According to r²SCAN+U, Cs₂VO(P₂O₇) [No. 62] has a Curie temperature of 0.47 K, a T_MF of 0.78 K, a Curie-Weiss temperature θ_CW of 0.78 K, a bandwidth of the spin-wave dispersion of 0.79 meV, a quadratic spin-wave dispersion coefficient of 1.7 meV Å² and an exchange stiffness constant of 0.00 pJ/m.